{"compound": "CaSnO₂", "space_group": "#99", "method": "SevenNet-l3i5+D3(BJ) (machine-learned potential)", "volume of the unit cell [Å³]": 70.37, "number of atoms in the cell": 4}
{"compound": "CuFeVO₅", "space_group": "#15", "method": "r2SCAN+U", "volume of the unit cell [Å³]": 375.7, "number of formula units Z": 4}
{"compound": "Ba2AgSbO6", "space_group": "I4/m", "method": "r2SCAN meta-GGA", "volume of the unit cell (Z = 2) [Å³]": 292.0}
{"compound": "In₂Mg", "space_group": "#12", "method": "DFT (PBEsol)", "volume of the unit cell (12 atoms) [Å³]": 283.8, "volume per atom [Å³]": 23.65}